optB88-vdW predicts that HfZrTi₂O₈ in I4̄ has a unit cell volume of 261.2 Å³, a number of atoms in the cell of 24 and a volume per atom of 10.88 Å³. rev-vdW-DF2 predicts that thallium(I) oxide in P4₂/mnm has a unit cell volume (6 atoms) of 200.2 Å³. r2SCAN meta-GGA predicts that Sr₂Pt₃In₅ in Cmc2₁ has a unit cell volume (40 atoms) of 922.8 Å³. CHGNet 0.3.0 (machine-learned potential) predicts that wurtzite gallium arsenide has a unit cell volume of 95.79 Å³ and a number of formula units Z of 2.